Calculated properties

compound	symmetry	method	result
Y5Cu2Au	I4/mcm, No. 140	DFT (r2SCAN)	energy above the convex hull 48 meV atom⁻¹; cohesion energy 4.32 eV atom⁻¹; density of states at the Fermi level 1.05 per eV per atom; unenhanced Sommerfeld coefficient γ 19.76 mJ/(mol K²); calculated density 6.47 g/cm3; DFT+SOC formation energy -0.354 eV atom⁻¹
ErCrO4	I41/a	r2SCAN+U	50 K vibrational entropy 7.2 J/(mol K); 100 K vibrational entropy 28.2 J/(mol K); 200 K vibrational entropy 75.6 J/(mol K); 298 K vibrational entropy 115.2 J/(mol K); 600 K vibrational entropy 203.4 J/(mol K); 1000 K vibrational entropy 275.4 J/(mol K)
AgInGa4Te8	C2, No. 5	r2SCAN+rVV10	50 K vibrational entropy 116 J/(mol K); 100 K vibrational entropy 266 J/(mol K); 200 K vibrational entropy 473 J/(mol K); 298 K vibrational entropy 606 J/(mol K); 600 K vibrational entropy 846 J/(mol K); 1000 K vibrational entropy 1023 J/(mol K)
Nb2Co	I4/mcm, No. 140	PBEsol+DMFT	electronic specific-heat coefficient γ 7.119 mJ/(mol K²)